Computed values

formula  space group  theory  result
YbPdIn  P-62m  r2SCAN  total DOS at the Fermi energy calculated with SOC 1.79 per eV per atom
hexagonal LaCuSb  P6₃/mmc, no. 194  r2SCAN  shear modulus G 45.4 GPa; E-modulus 112 GPa; Poisson's ratio (μ) 0.24; density ρ 7.22 g/cm3; K 70.9 GPa; universal anisotropy index (5G_V/GR + KV/KR − 6) 0.28
triclinic CsHg₂Br₄  P1, no. 1  r2SCAN+rVV10  number of electrons in occupied 5p states per Cs atom 6.0; centre of gravity of the occupied Cs 5p states with respect to the top of the valence band -7.19 eV; number of electrons in occupied 5d states per Hg atom 10; centre of gravity of the occupied Hg 5d states with respect to the top of the valence band -5.69 eV; number of electrons in occupied 4p states per Br atom 5.6; centre of gravity of the occupied Br 4p states with respect to the top of the valence band -1.57 eV
Ba2Pr2Co4O11  P2/m  r2SCAN+U  formation energy per atom -2.27 eV per atom